DFT results

According to DFT (r2SCAN), tantalum carbide (P6₃/mmc) has a unit cell volume of 179.8 Å³, a number of formula units Z of 8 and a volume per atom of 11.24 Å³.
At the DFT-PBE level, rocksalt sodium fluoride shows a unit cell volume (8 atoms) of 103.6 Å³ and a volume per atom of 12.94 Å³.
According to DFT (r2SCAN), HfMn2 (R-3m) has a unit cell volume (hexagonal axes) of 280.4 Å³, a number of formula units Z of 6 and a volume per atom of 15.58 Å³.
According to DFT-PBE, ordered Cd₀.₂₅Hg₀.₂₅Zn₀.₅Se (Pm) has a unit cell volume (8 atoms) of 214.0 Å³ and a volume per atom of 26.75 Å³.
At the HISS level, CaSn2 (Cmcm) shows a unit cell volume of 330.5 Å³ and a number of formula units Z of 4.
According to r²SCAN+D3(BJ), C₆H₁₂S₂ (P1̄) has a unit cell volume of 396.3 Å³, a number of formula units Z of 2 and a volume per atom of 9.907 Å³.
According to PET-OMat-S (machine-learned potential), Al₆Co₅Pt (Cmmm) has a unit cell volume of 292.0 Å³, a number of formula units Z of 2 and a volume per atom of 12.17 Å³.
According to DFT (r2SCAN), GaIr₂Ti (Fm3̄m) has a unit cell volume (Z = 4) of 231.2 Å³.
At the DFT (r2SCAN) level, K₄O₅Tc (I4) shows a unit cell volume (20 atoms) of 350.2 Å³ and a volume per atom of 17.51 Å³.
At the r²SCAN+rVV10 level, BaErO₆SbSr (Cm) shows a unit cell volume (Z = 2) of 285.2 Å³ and a volume per atom of 14.26 Å³.
According to r²SCAN+rVV10, Ca₂Fr₃I₇ (I4/mmm) has a unit cell volume (Z = 2) of 1167 Å³.
According to DFT (r2SCAN), Sr3(SeO3)2Cl2 (C2) has a unit cell volume of 488.0 Å³, a number of formula units Z of 2 and a volume per atom of 18.77 Å³.
At the PBE+U level, Cr₂In₆O₈Sn (Immm) shows a unit cell volume (Z = 2) of 596.4 Å³.
According to DFT-PBEsol, CFe₂LaSi₂Y (Cm) has a unit cell volume of 223.5 Å³, a number of atoms in the cell of 14 and a volume per atom of 15.97 Å³.
According to r²SCAN+U, CuTiCl6 (P21) has a unit cell volume (16 atoms) of 484.6 Å³.
According to DFT (r2SCAN), BaBiLi (P6₃/mmc) has a unit cell volume (6 atoms) of 201.1 Å³ and a volume per atom of 33.52 Å³.
According to r²SCAN+U, Mn₃O₄Zn (I4̄2m) has a unit cell volume (Z = 2) of 206.2 Å³.
According to MACE-MPA-0+D3(BJ) (machine-learned potential), Bi₂Mg₃N₈Sb₂Zn (P1) (remark: doubtful: it relaxed to a cell whose proportions differ from the given one's by over 8%) has a unit cell volume of 238.7 Å³ and a number of formula units Z of 1.
At the DFT-PBE level, HfZrTi2O8 (C222) shows a unit cell volume of 312.9 Å³, a number of atoms in the cell of 24 and a volume per atom of 13.04 Å³.
According to DFT-PBEsol, AgW (Pm3̄m) has a unit cell volume of 32.01 Å³ and a number of formula units Z of 1.
At the DFT (r2SCAN) level, MgCuLa (P-62m) shows a unit cell volume of 222.8 Å³ and a number of formula units Z of 3.
At the DFT (LDA) level, Br₂SSr₂ (Ibam) (remark: doubtful: it relaxed to a cell whose proportions differ from the given one's by over 8%) shows a unit cell volume (20 atoms) of 620.3 Å³.
According to DFT (r2SCAN), CMoNNb (P2₁/m) has a unit cell volume (8 atoms) of 86.92 Å³ and a volume per atom of 10.87 Å³.
At the optB86b-vdW level, AlIn₂N₄Y (P4̄2m) shows a unit cell volume of 118.6 Å³ and a number of formula units Z of 1.